First-principles data

Compound, Symmetry, Case, Theory, Result
BaSr(O2)2, "C2/m, monoclinic", "(001) face, O-terminated, with Ba beneath and, on the other side, SrO2-terminated, with O beneath", r²SCAN, mean surface energy 0.50 J/m²; filled surface states above valence top 0.55 eV; mean tensile surface stress averaged over directions 1.8 N/m
Cu2Ga2TeSe3, C2, "(110) surface, ending in Cu over Se and, on the other side, ending in Se over Ga and Se", r²SCAN, mean surface energy 0.46 J/m²; mean tensile surface stress averaged over directions -0.2 N/m
TiGe2, "P6_222, hexagonal", "(10-10) face, terminated by a half-occupied layer of Ge, with Ti beneath and, on the other side, terminated by a half-occupied layer of Ge, with Ge beneath", r²SCAN, mean surface energy 1.41 J/m²; mean tensile surface stress averaged over directions 0.9 N/m
Fe5CoGe6, "P2/m, monoclinic", "(001) face, terminated by a half-occupied layer of FeGe, with Ge and 2 Fe beneath and, on the other side, terminated by a half-occupied layer of FeGe, with Ge and FeCo beneath", r²SCAN, mean surface energy 1.28 J/m²; mean tensile surface stress averaged over directions 1.8 N/m